Computed values

PET-MAD-S 1.6 (machine-learned potential) gives orthorhombic Bi2O2S [Pnnm] (uniaxial strain ∥ [001]: +1%) a lowest q = 0 optical phonon frequency ν_opt (minus sign if imaginary) of 13.49 cm^-1.